DFT results

crystal & space group & functional & remark & result \\
\hline
AgAl2S3Br & Cm & HSE06 & - & conventional cell volume 336.9 Å³; number of formula units Z 2; volume per atom 24.06 Å³ \\
ScGa$_{7}$N$_{8}$ & Cm, monoclinic & r²SCAN & - & conventional cell volume 375.7 Å³; number of formula units Z 2 \\
GaInN$_{2}$ & R$\bar{3}$m, rhombohedral & PET-MAD-S 1.6+D3(BJ) (machine-learned potential) & - & conventional cell volume (hexagonal axes) 130.4 Å³; number of formula units Z 3; volume per atom 10.87 Å³ \\
RbFe2F6 & P42/mmc & r2SCAN+U & - & conventional cell volume 264.2 Å³; number of formula units Z 2 \\
AlCrP$_{2}$O$_{2}$N$_{4}$ & Pmc2$_{1}$, orthorhombic & r²SCAN & - & conventional cell volume (20 atoms) 181.8 Å³ \\
CuAgCdSiSe$_{2}$Te$_{2}$ & Aem2, orthorhombic & PBEsol & - & conventional cell volume (Z = 4) 834.7 Å³ \\
KH (potassium hydride) & P6$_{3}$/mmc, hexagonal & r²SCAN & - & conventional cell volume 180.4 Å³; number of formula units Z 4 \\
Co2B & P6222 & r²SCAN & - & conventional cell volume 154.6 Å³; number of formula units Z 6; volume per atom 8.590 Å³ \\
KSc$_{2}$F$_{7}$ & Cmmm, orthorhombic & r²SCAN & - & conventional cell volume (20 atoms) 279.4 Å³ \\
GdAu2In & Fm-3m & r²SCAN & - & conventional cell volume (16 atoms) 342.4 Å³ \\
rock salt vanadium(IV) carbide & - & PBEsol & - & conventional cell volume 69.90 Å³; number of atoms in the cell 8 \\
La$_{2}$Zn$_{7}$ & Cmcm, orthorhombic & PBE & - & conventional cell volume (36 atoms) 710.3 Å³ \\
cubic zirconium(IV) carbide & - & r²SCAN & - & conventional cell volume 104.6 Å³; number of formula units Z 4 \\
rhombohedral CePb2TaO6 & No. 146 & PBE & doubtful & conventional cell volume (hexagonal axes, 30 atoms) 492.4 Å³; volume per atom 16.41 Å³ \\
Hf$_{3}$TiN$_{3}$ & R3m, rhombohedral & r²SCAN & - & conventional cell volume (hexagonal axes) 264.7 Å³; number of formula units Z 3 \\
SiSe$_{2}$ (silicon(IV) selenide) & P$\bar{3}$m1, trigonal & rVV10 & - & conventional cell volume 67.21 Å³; number of formula units Z 1 \\
NaAlF$_{5}$ & C2/c, monoclinic & r²SCAN & - & conventional cell volume 367.1 Å³; number of formula units Z 4; volume per atom 13.11 Å³ \\
Ru$_{3}$O$_{4}$ & Fd$\bar{3}$m, cubic & r²SCAN & doubtful & conventional cell volume (56 atoms) 644.2 Å³ \\
Ti$_{6}$HfNb$_{2}$In$_{3}$ & Cmmm, orthorhombic & PBEsol & - & conventional cell volume (24 atoms) 434.2 Å³ \\
Li4TaIr3O8 & R-3m & PBEsol & - & conventional cell volume (hexagonal axes, Z = 3) 471.6 Å³; volume per atom 9.825 Å³ \\
Lu$_{2}$SCl$_{4}$ & P$\bar{1}$, triclinic & PBE & - & conventional cell volume 387.9 Å³; number of atoms in the cell 14; volume per atom 27.71 Å³ \\
YAuO$_{2}$ & P6$_{3}$/mmc, hexagonal & HSE06 & - & conventional cell volume (Z = 2) 131.7 Å³; volume per atom 16.46 Å³ \\
HfGeSe & P4/nmm, tetragonal & PBEsol & - & conventional cell volume 109.6 Å³; number of formula units Z 2 \\
AgMn$_{2}$InSe$_{4}$ & I$\bar{4}$2m, tetragonal & r2SCAN+rVV10 & - & conventional cell volume 415.7 Å³; number of atoms in the cell 16 \\
dry ice (carbon dioxide) & - & r2SCAN+D3(BJ) & doubtful: two programs disagree under rVV10 & conventional cell volume 166.0 Å³; number of formula units Z 4 \\
hexagonal MnNiSi & - & MACE-MPA-0 (machine-learned potential) & - & conventional cell volume (6 atoms) 69.19 Å³; volume per atom 11.53 Å³ \\
Hf$_{3}$TaRh$_{2}$ & P4/mmm, tetragonal & rev-vdW-DF2 & - & conventional cell volume 107.4 Å³; number of formula units Z 1 \\
Zn3GaAl & C2/m & r²SCAN & - & conventional cell volume (Z = 4) 330.0 Å³; volume per atom 16.50 Å³ \\
Nb$_{4}$CuAg & P4mm, tetragonal & PBEsol & - & conventional cell volume 99.01 Å³; number of atoms in the cell 6 \\
RbCuZrSe3 & Cmcm & rVV10 & - & conventional cell volume (24 atoms) 619.2 Å³ \\
In$_{3}$GaBSb$_{5}$ & R3m, rhombohedral & r²SCAN & - & conventional cell volume (hexagonal axes, Z = 3) 916.3 Å³; volume per atom 30.54 Å³ \\
LiMgBrCl2 & P21/m & r2SCAN+rVV10 & - & conventional cell volume 218.0 Å³; number of formula units Z 2 \\